trigonal MoWC (P3m1) was studied in GGA-PBEsol, where its cell volume equals 36.87 Å³ and its number of atoms in the cell equals 3.

Within GGA-PBEsol, cubic LaF$_3$ (Pm$\bar{3}$m) is found to have a cell volume (Z = 1) of 99.67 Å³.